First-principles data

At the HSE06 level, Na11Zn2O8 (sodium zinc oxide) [No. 25] shows a largest unsigned sphere-projected magnetic moment among oxygen sites of 0.22 μ_B and a largest unsigned sphere-projected magnetic moment among zinc sites of 0.11 μ_B. At the HSE06 level, Na2Mn2PdO6 [C2/m] shows a largest unsigned sphere-projected magnetic moment among manganese sites of 3.31 μ_B. According to HSE06, Na2RaU2O7 (sodium radium uranium oxide) [No. 139] has a largest unsigned sphere-projected magnetic moment among uranium sites of 0.84 μ_B. At the HSE06 level, Na6VBr6Cl2 [No. 225] shows a largest unsigned sphere-projected magnetic moment among vanadium sites of 2.62 μ_B. According to HSE06, Cs3Ag2MnBr9 (cesium silver manganese bromide) [No. 164] has a largest unsigned sphere-projected magnetic moment among manganese sites of 4.39 μ_B. At the HSE06 level, CaWF5 (calcium tungsten fluoride) [No. 15] shows a largest unsigned sphere-projected magnetic moment among tungsten sites of 1.45 μ_B. At the HSE06 level, Na2CaCoCl6 (sodium calcium cobalt chloride) [No. 146] shows a largest unsigned sphere-projected magnetic moment among cobalt sites of 2.71 μ_B. According to HSE06, MnP4O12 [No. 15] has a largest unsigned sphere-projected magnetic moment among manganese sites of 2.60 μ_B.